Simulation summary

Pt3O8 (platinum oxide) (space group R-3) by DFT (PBEsol) -> lowest ω_opt(Γ) (< 0 if imaginary) 155.9 cm⁻¹
Ba2Ag2S2Se (space group C2/m), -1.5% biaxial strain in the (001) plane by DFT (PBEsol) -> lowest ω_opt(Γ) (< 0 if imaginary) 55.09 cm⁻¹
2H-Si0.5Ge0.5, at 4 GPa by GFN1-xTB (tight binding) -> lowest ω_opt(Γ) (< 0 if imaginary) 54.47 cm⁻¹
AgTaO3 (space group C2/m), -0.8% biaxial strain in the (010) plane by DFT (r2SCAN) -> lowest ω_opt(Γ) (< 0 if imaginary) 33.42 cm⁻¹, ε∞ (isotropic average) 4.714, static refractive index n(0) averaged over directions 2.171